At the PBE level, MgPdTe (space group F-43m) shows a cell volume of 263.8 Å³, a number of atoms in the cell of 12 and a volume per atom of 21.98 Å³. According to HSE06, stannite Cu2CdSnS4 has a cell volume (16 atoms) of 344.2 Å³. At the PBEsol level, Ag2InAlSe4 (space group I-4) shows a cell volume (16 atoms) of 410.5 Å³ and a volume per atom of 25.65 Å³. According to r2SCAN, KRhO2 (space group R-3m) has a cell volume (hexagonal axes) of 151.5 Å³, a number of formula units Z of 3 and a volume per atom of 12.63 Å³. At the r2SCAN level, LaCu3Pt2 (space group P6/mmm) shows a cell volume (6 atoms) of 101.1 Å³. According to MACE-MPA-0 (machine-learned potential), W2CoPt2Ni (space group P4mm) has a cell volume of 84.99 Å³ and a number of formula units Z of 1. According to r2SCAN, Ta4Ni3Zn (space group Fm-3m) has a cell volume of 1056 Å³ and a number of atoms in the cell of 64. According to PBEsol, ZnAs2 (space group I4_122) has a cell volume of 249.5 Å³ and a number of formula units Z of 4. At the PBE+U level, BaGdSi4N7 (space group P6_3mc) shows a cell volume (26 atoms) of 325.0 Å³. At the MACE-MPA-0 (machine-learned potential) level, Na2CdSe2O6 (space group R-3m) shows a cell volume (hexagonal axes) of 511.8 Å³ and a number of formula units Z of 3. At the r²SCAN+rVV10 level, Nb2Se (space group P4/nmm) shows a cell volume of 114.1 Å³, a number of atoms in the cell of 6 and a volume per atom of 19.01 Å³. At the r2SCAN level, BaV3Au (space group P4/nmm) shows a cell volume of 1517 Å³ and a number of formula units Z of 14. According to r²SCAN+rVV10, BaCa2Si3O9 (space group P-1) has a cell volume of 393.3 Å³ and a number of atoms in the cell of 30. At the r2SCAN level, LaIrAl (space group P-62m) shows a cell volume of 188.3 Å³ and a number of formula units Z of 3. According to HISS, Zr6PtAg (space group Pm-3) has a cell volume (Z = 1) of 165.3 Å³. According to HSEsol, HfNi2Si2 (space group I4/mmm) has a cell volume (10 atoms) of 130.0 Å³. At the revPBE level, InAl2Bi3 (space group P3m1) shows a cell volume (Z = 1) of 217.4 Å³ and a volume per atom of 36.24 Å³. At the MACE-MPA-0 (machine-learned potential) level, Co6CuAl (space group P4/mmm) shows a cell volume (Z = 1) of 90.56 Å³ and a volume per atom of 11.32 Å³. At the PBEsol level, MgCdO2 (space group Pmmn) shows a cell volume of 90.27 Å³ and a number of formula units Z of 2. At the HSE06 level, Ta3Ti3In2 (space group I4mm) shows a cell volume (Z = 2) of 293.9 Å³ and a volume per atom of 18.37 Å³. According to r²SCAN+rVV10, Cs2CaH4 (space group I4/mmm) has a cell volume (Z = 2) of 318.1 Å³. At the LDA level, Mg4As2O (space group I4/mmm) shows a cell volume (Z = 2) of 222.3 Å³ and a volume per atom of 15.88 Å³. According to r2SCAN, ThFe4As12 (space group Im-3) has a cell volume of 567.1 Å³ and a number of formula units Z of 2. According to PBEsol, LiTiRhPb (space group F-43m) has a cell volume of 252.2 Å³ and a number of atoms in the cell of 16. According to PBEsol, TaTiB4 (space group P6/mmm) has a cell volume (Z = 1) of 52.11 Å³. At the r2SCAN level, LuAu2 (space group I4/mmm) shows a cell volume of 119.3 Å³, a number of atoms in the cell of 6 and a volume per atom of 19.88 Å³. According to r2SCAN, FePt5Si (space group P4/mmm) has a cell volume of 105.3 Å³ and a number of formula units Z of 1. At the r2SCAN level, V2Ni (space group P-3m1) shows a cell volume of 73.39 Å³ and a number of atoms in the cell of 6. At the PBE level, Co6MoSi6 (space group P6/mmm) shows a cell volume (13 atoms) of 151.1 Å³. At the r2SCAN level, AuInS2 (space group R-3m) shows a cell volume (hexagonal axes, Z = 3) of 286.2 Å³ and a volume per atom of 23.85 Å³. At the PET-MAD-S 1.6 (machine-learned potential) level, NiSi (space group Pmmn) shows a cell volume (Z = 2) of 45.39 Å³. According to HSE06+D3, NaLiTe (space group Pnma) has a cell volume of 264.1 Å³ and a number of formula units Z of 4.